Computed values

crystal & symmetry & system & functional & remark & result \\
\hline
zinc nickel vanadium oxide ZnNiVO$_{4}$ & Imma, #74 & - & r2SCAN+U shifted to the HSE06 gap & - & calculated energy difference ΔE (absorption onset minus band gap) 0.14 eV; lowest photon energy with direct absorption coefficient α$_{dir}$ ≥ 10 μm⁻¹ 3.18 eV; absorption coefficient at 589 nm from direct transitions 0.00 per μm; ideal solar cell efficiency η (thickness L = 0.5 μm, direct absorption) 7.1 % \\
TiRuIrAl & F-43m & - & GGA-PBEsol & - & lowest optical-branch frequency at the BZ center (negative for an imaginary mode) 215.1 cm⁻¹ \\
strontium aluminum molybdenum oxide Sr$_{3}$Al$_{2}$MoO$_{9}$ & P-3m1, #164 & hole carriers & r2SCAN with spin–orbit coupling & - & maximum power factor per unit relaxation time (PF/τ) at room temperature 22 ×10¹⁰ W/(m K² s); maximum power factor per unit relaxation time (PF/τ) at 600 K 53 ×10¹⁰ W/(m K² s); maximum power factor per unit relaxation time (PF/τ) at 900 K 71 ×10¹⁰ W/(m K² s) \\
intermetallic Mn$_{4}$ZnGa$_{3}$ & Pmmm, #47 & - & r²SCAN & - & mass per unit volume 7.24 g/cm^3 \\
Ni$_{2}$GaSbO$_{6}$ & R3, #146 & - & r2SCAN+U & - & phonon contribution to the Helmholtz free energy (T = 50 K) 70 meV per atom; phonon contribution to the Helmholtz free energy (T = 100 K) 69 meV per atom; phonon contribution to the Helmholtz free energy (T = 200 K) 62 meV per atom; phonon contribution to the Helmholtz free energy (T = 298 K) 49 meV per atom; phonon contribution to the Helmholtz free energy (T = 600 K) -29 meV per atom; phonon contribution to the Helmholtz free energy (T = 1000 K) -187 meV per atom \\
V$_{4}$O$_{7}$F$_{5}$ & C2, #5 & - & r2SCAN+U & - & average net Bader charge per V atom 2.40 e; average net Bader charge per O atom -0.88 e; average net Bader charge per F atom -0.69 e \\
scandium zinc carbide Sc$_{3}$ZnC$_{2}$ & P6$_{3}$/mmc, #194 & - & r²SCAN & metallic, and in good metals electrons carry most of the heat & B/G 4.81; longitudinal sound velocity v$_{L}$ 5.15 km/s; shear sound velocity 2.08 km/s; average speed of sound 2.35 km/s; characteristic Debye temperature Θ 279 K; κ$_{min}$ 0.82 W m-1 K-1 \\
silver magnesium tin selenide Ag$_{2}$MgSnSe$_{4}$ & I-42m, #121 & hole carriers & HSE06 with spin–orbit coupling & - & maximum power factor divided by relaxation time at room temperature with a Seebeck coefficient magnitude of at least 100 μV/K 8.7 ×10¹⁰ W/(m K² s) \\
La$_{4}$PAsSb$_{2}$ & P2/m, #10 & uniaxial [001] strain of -1% & r²SCAN & - & lowest optical-branch frequency at the BZ center (negative for an imaginary mode) 69.18 cm⁻¹ \\
cubic perovskite BaRuO$_{3}$ & Pm-3m, #221 & - & r²SCAN & - & calculated E$_{g}$ 0.00 eV \\
yttrium bismuth selenide Y$_{5}$BiSe$_{4}$ & C2/m, #12 & - & HSE & - & calculated fundamental gap including spin–orbit effects 0.00 eV \\
magnesium zinc tin fluoride MgZnSnF$_{6}$ & P312, #149 & free carriers (electrons) & HSE06 with spin–orbit coupling & - & thermoelectric power at 900 K and a carrier density of 1e+18 cm⁻³ -608 μV/K; thermoelectric power at 900 K and a carrier density of 1e+19 cm⁻³ -412 μV/K; thermoelectric power at 900 K and a carrier density of 1e+20 cm⁻³ -231 μV/K; thermoelectric power at 900 K and a carrier density of 1e+21 cm⁻³ -122 μV/K \\
magnesium titanium carbide Mg$_{2}$Ti$_{5}$C$_{3}$ & R-3m, #166 & - & r²SCAN & - & main component V$_{zz}$ of the EFG tensor at Mg -2.05 ×10²¹ V/m²; EFG asymmetry parameter η at the Mg site 0.00; unsigned quadrupole coupling constant (QCC) of Mg 9.89 MHz; highest ν$_{NQR}$(Mg) 2.97 MHz \\
ReB2-type RuB2 & P63/mmc & - & r²SCAN & - & partial DOS of Ru 4d states at E$_{F}$ per eV and Ru atom 0.73; partial DOS of B 2p states at E$_{F}$ per eV and B atom 0.12 \\
In3(PO4)2 & I-43d & (110) surface, ending in half a plane of O over O (out of PO3), half a plane of In2P2O4, PO2 (out of PO3), half a plane of O and In4O2, from the bulk band edges & HSE & - & surface electron affinity χ 3.61 eV \\
MgZn$_{3}$STe$_{3}$ & R3m, #160 & - & r2SCAN+D3(BJ)-ATM & - & formation energy per atom -0.75 eV atom⁻¹ \\
intermetallic ZrTiCu$_{2}$Sn$_{4}$ & P4mm, #99 & - & r²SCAN & - & free-carrier plasma energy without interband screening 3.84 eV; smallest principal value of unscreened ħω_p 3.12 eV; lowest-energy plasmon 15.08 eV; solar absorptance α$_{s}$ (opaque) 43 %; light transmittance τ$_{v}$ of a 10 nm layer 18 %; bandwidth of hyperbolic dispersion 0.00 eV \\
cesium strontium tantalum sulfide CsSrTaS$_{4}$ & P2$_{1}$/m, #11 & - & r2SCAN with spin–orbit coupling & - & spin-orbit-induced spin splitting in the valence band 0.00 meV; valence-band spin-splitting coefficient α 0.00 eV Å; spin splitting of the conduction band 0.00 meV; CB spin-splitting coefficient α 0.00 eV Å \\
Y2RhPd3Ga4 & P-4m2 & - & r²SCAN & - & partial DOS of Y 4d states at E$_{F}$ per eV and Y atom 0.87; partial DOS of Rh 4d states at E$_{F}$ per eV and Rh atom 0.38; partial DOS of Pd 4d states at E$_{F}$ per eV and Pd atom 0.24; partial DOS of Ga 4s states at E$_{F}$ per eV and Ga atom 0.048; partial DOS of Ga 4p states at E$_{F}$ per eV and Ga atom 0.57 \\
yttrium nickel copper germanide Y$_{2}$NiCu$_{3}$Ge$_{4}$ & P-4m2, #115 & - & r²SCAN & - & partial DOS of Y 4d states at E$_{F}$ per eV and Y atom 0.52; partial DOS of Ni 3d states at E$_{F}$ per eV and Ni atom 0.68; partial DOS of Cu 3d states at E$_{F}$ per eV and Cu atom 0.12; partial DOS of Ge 4s states at E$_{F}$ per eV and Ge atom 0.056; partial DOS of Ge 4p states at E$_{F}$ per eV and Ge atom 0.31 \\
GaAl$_{5}$P$_{5}$As & Cm, #8 & - & TASK & doubtful & CBM effective mass 0.33 m0 \\
magnesium hafnium fluoride MgHfF$_{6}$ & Fm-3m, #225 & - & LDA & - & lowest optical-branch frequency at the BZ center (negative for an imaginary mode) 20.34 cm⁻¹ \\
Na (110) on top of TaSi$_{2}$ (11−21) (C40 structure) & - & - & r2SCAN+rVV10 & - & ideal work of separation (W$_{sep}$) 1.27 J m⁻²; work of adhesion W$_{ad}$ (at most 2γ_metal) 0.53 J m⁻²; Young–Dupré contact angle 0 deg; film–substrate separation 2.38 angstrom \\
intermetallic MnAuAl & P6$_{3}$/mmc, #194 & - & r²SCAN & - & slope of ln(magnetic moment) vs. ln(volume) 0.44; bulk modulus 117 GPa \\
silver bismuth chloride Ag$_{3}$BiCl$_{7}$ & Cm, #8 & - & r2SCAN+rVV10 & - & E above hull 55 meV per atom; E$_{coh}$ per atom 2.74 eV atom⁻¹; mass per unit volume 4.56 g/cm^3; formation enthalpy with spin-orbit coupling -0.772 eV atom⁻¹ \\
W3Co on amorphous SiO2 & - & - & r2SCAN with HSE06 band edges & a learned potential made the glass; doubtful & hole injection barrier 5.054 eV \\
hafnium tin selenide HfSnSe$_{3}$ & R3m, #160 & - & rev-vdW-DF2 & - & mass per unit volume 6.64 g/cm^3; energy above the lowest-energy combination of other phases 52 meV per atom \\
cesium gold oxide Cs$_{7}$Au$_{5}$O$_{2}$ & Immm, #71 & - & r²SCAN & - & elastic constant C$_{11}$ 30.2 GPa; elastic constant C$_{12}$ 7.6 GPa; elastic constant C$_{13}$ 8.2 GPa; elastic constant C$_{22}$ 41.6 GPa; elastic constant C$_{23}$ 12.4 GPa; elastic constant C$_{33}$ 23.5 GPa \\
MgBi & C2/m & - & r2SCAN+rVV10 & - & average net Bader charge per Mg atom 1.51 e; average net Bader charge per Bi atom -1.51 e \\
NaSrBr3 & R-3 & - & r2SCAN+rVV10 & - & volume 33.2 Å³/atom \\
Mg3V2O8 & Cmce & - & r²SCAN & - & hydrostatic pressure coefficient of the energy gap 14.6 meV/GPa; calculated bandgap volume deformation potential α$_{V}$ -1.75 eV; calculated direct band gap deformation potential ∂E$_{g}$,dir/∂ln V -1.83 eV; bulk modulus 120 GPa \\
calcium iron indium oxide CaFeInO$_{4}$ & Cmcm, #63 & - & r2SCAN+U & - & total magnetic moment per atom 0.00 μB per atom \\